Computed values

compound  symmetry  system  method  remark  result
zinc-blende AlAs  -  hafnium diffusing interstitially, q = +1, unpaired electrons: 3  DFT-r2SCAN  If the spin changes on the way, to 1 unpaired electrons, the barrier in r2SCAN could be as low as 1.39 eV  ΔEm for three-dimensional migration 2.07 eV
4H-SiC  -  complex of silicon-site aluminum and antisite silicon on the carbon sublattice  DFT-HSE06  Al_Si–Si_C(+5) may not be converged; Al_Si–Si_C(+4) may not be converged  E(+5/+4) - E_VBM 0.03 eV; E_CBM - E(+5/+4) 3.11 eV
MnRhAl2  P4/mmm  -  DFT-r2SCAN  -  average Bader charge of Mn -0.42 e; average Bader charge of Rh -2.60 e; average Bader charge of Al 1.51 e
YFe2SiP  I4mm  -  DFT-r2SCAN  -  magnetization M 0.0 μB/atom
LaScTeO6  P-31c  electrons  r2SCAN + spin-orbit coupling  -  maximum PF/τ at 300 K 12 ×10¹⁰ W/(m K² s); maximum PF/τ at 600 K 21 ×10¹⁰ W/(m K² s); maximum PF/τ at 900 K 23 ×10¹⁰ W/(m K² s)
fluorite ThO2(110)/cubic GaP(110)  -  -  r2SCAN+rVV10 with HSE06 band edges  -  VBO (ThO2 − GaP) -3.19 eV; CBO (ThO2 − GaP) 0.626 eV
NbW5  Cmmm  -  DFT-r2SCAN  -  ⟨V_Bader⟩(Nb) 13.5 Å³; ⟨V_Bader⟩(W) 16.7 Å³
KSb4F13  I4/m  holes  r2SCAN + spin-orbit coupling  The holes are so heavy that they may hop rather than move in bands, which the calculation assumes  maximum PF/τ at 300 K 6.8 ×10¹⁰ W/(m K² s); maximum PF/τ at 600 K 9.7 ×10¹⁰ W/(m K² s); maximum PF/τ at 900 K 11 ×10¹⁰ W/(m K² s)
La2Ir2CuSi3  Amm2  -  DFT-r2SCAN  -  Vzz(Cu) 9.67 ×10²¹ V/m²; EFG asymmetry parameter η at the Cu site 0.14; Cu quadrupolar coupling magnitude 51.4 MHz; highest nuclear quadrupole resonance frequency of copper 25.8 MHz
AgCrHfS4  P2  -  DFT-HSE06  -  calculated Eg^dir 2.11 eV; calculated band-gap energy (incl. SOC) 1.91 eV
La2PdZn  P21/m  Ga substituting for Zn, 1 in 8  DFT-PBEsol  -  density of states within about 0.4 eV of the Fermi energy 0.993 states/eV per atom
Cu4NiS4  I-42m  -  DFT-r2SCAN  -  average Bader charge of Cu 0.61 e; average Bader charge of Ni 0.57 e; average Bader charge of S -0.75 e
β-TiCu3  -  -  DFT-r2SCAN  -  mean phonon frequency ⟨ω⟩ for Ti atoms 222 cm⁻¹; mean phonon frequency ⟨ω⟩ for Cu atoms 165 cm⁻¹
GeAs2Te4  R-3m  non-spin-polarized  r2SCAN+rVV10  -  G 22.5 GPa; Young's modulus 56.1 GPa
non-crystalline Si-Zr-O (cation ratio Si:Zr = 94:6)  -  -  r2SCAN+rVV10  a learned potential made the glass  ε∞ 2.23; static dielectric constant 4.09
CsUO2(SeO3)Cl  P21/c  -  DFT-r2SCAN  -  elastic stiffness constant C44 9.8 GPa; elastic stiffness constant C55 6.7 GPa; elastic stiffness constant C66 7.0 GPa; elastic stiffness constant C15 3.5 GPa; elastic stiffness constant C25 1.1 GPa; elastic stiffness constant C35 1.4 GPa
Y2MgCo  P4/mmm  -  DFT-r2SCAN  -  wavelength of the dip in reflectivity 610 nm; reflectivity at the dip 48 %
Cu3Au7  C2/m  -  DFT-r2SCAN  -  ε2^inter(3 eV) 7.7; ε2^inter(5 eV) 4.9
Sc4Rh2Ir  R-3m  -  DFT-r2SCAN  -  Drude plasma frequency 3.60 eV; Fermi velocity vF (rms) 3.74 ×10⁵ m/s; interconnect figure of merit ρλ 15.2 ×10⁻¹⁶ Ω m²; minimum plasma energy ħω_p 3.48 eV; maximum plasma frequency 3.82 eV; best-axis ρλ 13.5 ×10⁻¹⁶ Ω m²
MnSc2ZrS6  R3  -  DFT-r2SCAN  -  highest phonon frequency ω_max 387 cm⁻¹; highest long-wavelength LO phonon frequency ωLO 377 cm⁻¹; average phonon frequency 207 cm⁻¹; Debye temperature θD from the average phonon frequency 398 K; largest frequency gap in the phonon band structure 0 cm⁻¹; ZPVE 38.5 meV atom⁻¹
LaPt3Al2  Cmcm  -  DFT-r2SCAN  -  Vzz(La) 5.06 ×10²¹ V/m²; EFG asymmetry parameter η at the La site 0.01; La quadrupolar coupling magnitude 25.2 MHz; highest nuclear quadrupole resonance frequency of lanthanum 5.40 MHz; Vzz(Al) 1.74 ×10²¹ V/m²; EFG asymmetry parameter η at the Al site 0.66
anti-bixbyite Mg3N2  -  nitrogen-site phosphorus, on the 8a site, fractional coordinates 0, 0, 0  r2SCAN with HSE06 band edges  -  emission FWHM at 300 K for electron capture in charge state +1 0.40 eV
α-Ge  -  substitutional potassium, at the chemical potential limit most favorable to the defect  r2SCAN with HSE06 band edges  further charges may be stable  defect formation energy E^f for a mid-gap Fermi level 3.82 eV
a-Ti–La–Nb (55 at.% Ti, 27 at.% La and 18 at.% Nb)  -  -  DFT-r2SCAN  a learned potential made the glass; the alloy has partly unmixed  mass density ρm 5.87 g cm⁻³